Computed values

When Ni3IrGa4 (space group I4/mmm) is calculated with r2SCAN, the net spin moment with SOC is 0.51 μB per formula unit.
When Ca2OTe (space group P4/nmm) is calculated with PBEsol, the calculated direct band gap is 1.721 eV.
We ran r2SCAN+rVV10 on Bi2MnTe4 (space group C2/m) and found that its minimum manganese–tellurium bond distance d_min is 2.79 angstrom and its minimum bismuth–tellurium bond distance d_min is 2.95 angstrom.
We ran r2SCAN with HSE06 band edges on the NbPtSi/Ga2AsSb (110) contact (remark: this method failed its lab check) and found that its barrier height Φ_Bn is -0.07 eV and its barrier height Φ_Bp is 0.49 eV.
When Na3Ca2SbS6 (space group C2/m) is calculated with HSE06, the calculated minimum vertical gap between the valence and conduction bands is 1.94 eV, the calculated band gap including spin-orbit coupling is 1.90 eV and the calculated minimum direct band gap with spin-orbit coupling is 1.90 eV.
When Po3TeO8 (space group Ia-3) is calculated with HSE06, the atomic volume is 15.0 Å^3/atom.
When Y2ScZrSb2 (space group Immm) is calculated with r2SCAN+rVV10, the minimum scandium–zirconium bond distance d_min is 3.05 angstrom, the minimum scandium–antimony bond distance d_min is 3.06 angstrom and the minimum yttrium–antimony bond distance d_min is 3.14 angstrom.
When G-phase Nb6Co16Si7 is calculated with r2SCAN, the ΔE_f is -0.47 eV atom⁻¹.
When MgPd5Ag4 (space group P4/mmm) is calculated with r2SCAN, the calculated electronic band gap is 0.00 eV.
We ran r2SCAN on Sc2Rh5SiB2 (space group P4/mbm) and found that its Drude plasma frequency is 3.2 eV, its RMS Fermi speed is 0.52 ×10⁶ m/s, its Fermi-level density of states g(E_F) summed over spin is 0.19 per eV per atom, its dimensionless electron–phonon coupling (EPC) strength λ is 0.27, its transport EPC parameter is 0.33 and its phonon energy ħω where cumulative λ_tr(ω) reaches λ_tr/2 is 14 meV.
We ran HSE06 on Al on Si's site in AgGeSiP3 (space group Cm) and found that its transition level ε(0/-) measured from the VBM is 0.04 eV and its transition level ε(0/-) measured down from the CBM is 0.27 eV.
We ran r2SCAN on La6CoRhIn2 (space group P-1) and found that its La 5d PDOS at E_F (states/eV/La atom) is 0.82, its La 4f PDOS at E_F (states/eV/La atom) is 0.11, its Co 3d PDOS at E_F (states/eV/Co atom) is 0.19, its Rh 4d PDOS at E_F (states/eV/Rh atom) is 0.21, its In 5s PDOS at E_F (states/eV/In atom) is 0.012 and its In 5p PDOS at E_F (states/eV/In atom) is 0.84.
We ran HSEsol on Ti3Zn2In (space group P4/mmm) and found that its lowest q = 0 optical phonon frequency ν_opt (minus sign if imaginary) is 87.66 cm-1.
When Cl on the O site in LiCuO (space group I4/mmm) is calculated with HSE06, the transition level ε(+/0) measured from the VBM is 1.11 eV, the transition level ε(+/0) measured down from the CBM is 1.18 eV, the transition level ε(0/-) measured from the VBM is 1.80 eV and the transition level ε(0/-) measured down from the CBM is 0.49 eV.
When Ta3GeB (space group Cmcm) is calculated with r2SCAN, the elastic stiffness C44 is 124 GPa, the elastic stiffness C55 is 133 GPa and the elastic stiffness C66 is 163 GPa.
When zinc-blende ZnO is calculated with r2SCAN (remark: signs depend on the cell's orientation), the r41 (ionic) is -0.38 pm/V.
When Fe8Co7Ni (space group P4/mmm) is calculated with r2SCAN, the maximum on-site magnetic moment is 3.10 μ_B, the μ_0M_s is 2.39 T, the absolute DOS spin polarization at E_F is 52 % and the energetic preference for ferromagnetism over the lowest-lying alternative ordering is 9 meV per magnetic atom.
When Au3TiTe4 (space group P-43m) is calculated with PBEsol + spin-orbit coupling, the median phonon energy weighted by contribution to the resistivity at 77 K is 5.5 meV.
When La4Pt4SbP3 (space group Imm2) is calculated with PBEsol (remark: without LO-TO splitting), the highest-frequency Γ mode without LO–TO splitting is 364 cm-1.
We ran r2SCAN+D3(BJ) on a two-dimensional crystal of ordered In0.5Ga0.5Te (space group P3m1) (2-layer) (remark: doubtful) and found that its surface EA is 3.93 eV.
When TiWMo2Si8 (space group P4/mmm) is calculated with PBEsol, the atomic volume is 13.4 Å^3/atom.
When Ca2AgZnF8 (space group P-1) is calculated with r2SCAN (remark: has imaginary modes), the most negative vibrational frequency of the lattice is -77 cm-1, the frequency of the highest phonon mode is 496 cm-1 and the highest LO phonon frequency at Γ is 495 cm-1.
When Mo2NCl8 (space group P2/c) is calculated with r2SCAN+U+rVV10, the T_N is 11 K, the MFA critical temperature T_c is 32 K, the Weiss temperature θ_W is -23 K, the magnon bandwidth W is 19 meV, the maximum magnon velocity is 10 km s⁻¹ and the magnon velocity (minimum) is 3.1 km s⁻¹.
We ran r2SCAN on Hf2CuZn (space group Fm-3m) and found that its atomic volume is 17.3 Å^3/atom.
We ran HSE06 on Ge on the Al site (site 2 of 2) in Al2B3As3Sb2 (space group C2) (1/10 substitution) and found that its DOS near E_F (about ±0.4 eV) is 0.168 states/eV per atom.
We ran r2SCAN on SrTaTeO6 (space group P-31c) and found that its DOS at E_F with SOC is 0.40 per eV per atom.
We ran r2SCAN + spin-orbit coupling on holes in Ag2BeSiTe4 (space group I-4) and found that its Seebeck coefficient (1e+18 cm⁻³ doping, 900 K) is 609 μV K⁻¹, its Seebeck coefficient (1e+19 cm⁻³ doping, 900 K) is 420 μV K⁻¹, its Seebeck coefficient (1e+20 cm⁻³ doping, 900 K) is 242 μV K⁻¹ and its Seebeck coefficient (1e+21 cm⁻³ doping, 900 K) is 107 μV K⁻¹.
When TiIn (space group P4/mmm) is calculated with r2SCAN, the maximum on-site magnetic moment is 1.07 μ_B, the μ_0M_s is 0.00 T, the absolute DOS spin polarization at E_F is 0.00 % and the energetic preference for ferromagnetism over the lowest-lying alternative ordering is -17 meV per magnetic atom.
When Ni2Rh3Cu (space group C2/c) is calculated with r2SCAN, the V_zz at the Ni nucleus is -1.44 ×10²¹ V/m², the Ni quadrupolar asymmetry parameter η_Q is 0.86, the magnitude of the Ni quadrupole coupling constant is 5.65 MHz, the max. NQR freq. (Ni) is 3.15 MHz, the V_zz at the Cu nucleus is -0.30 ×10²¹ V/m² and the Cu quadrupolar asymmetry parameter η_Q is 0.72.
We ran r2SCAN+rVV10 on Ta0.68Zr0.18Al0.14O2.27 glass (remark: a learned potential made the glass; this method failed its lab check; its conductivities tend to be low) and found that its thermal conductivity at 600 K from Allen-Feldman theory is 0.882 W/(m·K).
When RbBaPaSe4 (space group I4mm) is calculated with r2SCAN+rVV10, the m_e* (∥ ab) is 2.8 m_e.
We ran r2SCAN on Ba12AgAu6 (space group Im-3) and found that its bulk modulus is 13.5 GPa.